{"compound": "(110)-oriented L21 Co2FeSi surface", "method": "r2SCAN meta-GGA", "E_vac − EF [eV]": 4.9}
{"compound": "(11-23)-oriented Mg3Rh4Cd surface", "space_group": "R-3m", "method": "r2SCAN meta-GGA", "E_vac − EF [eV]": 4.2}
{"compound": "Ti3FeIr2", "space_group": "P4/mmm", "system": "(101) surface, 8.4 Å film", "method": "r2SCAN+rVV10", "E_vac − EF [eV]": 3.8}
{"compound": "(101)-oriented WMo3 surface", "space_group": "Immm", "system": "W termination above Mo", "method": "r2SCAN meta-GGA", "E_vac − EF [eV]": 3.9}